First-principles data

At the r2SCAN meta-GGA level, titanium iron boride (Ti3Fe20B6) (space group Fm-3m, cubic) shows a plasma frequency ω_p of 2.52 eV, an RMS Fermi velocity of 1.95 ×10⁵ m/s, a ρλ of 21.3 ×10⁻¹⁶ Ω m² and a current spin polarisation P of 78 %. At the r2SCAN+D4 level, a neutral P vacancy in FrNa2P (space group Pmmn) (32-atom cell) shows a calculated largest eigenvalue gap in the neighborhood of the Fermi level of 0.598 eV and a calculated E_LUMO − E_HOMO of 0.000 eV. At the r2SCAN+D3(BJ) level, TiPt2Se4Te2 (space group P-3m1) (+2% uniaxial strain along [11-20]) shows an average volume per atom of 23.0 Å³ per atom. At the r2SCAN meta-GGA level, nickel palladium arsenide (NiPdAs) (space group Pnma, orthorhombic) shows a real part of the relative permittivity at 633 nm of -5.5 and an optical dielectric constant (imaginary part, 633 nm) of 23.